Calculated properties

compound	space group	functional	calculated band gap [eV]
tetragonal Ca₂TiO₄	P4₁22	HSE06	4.93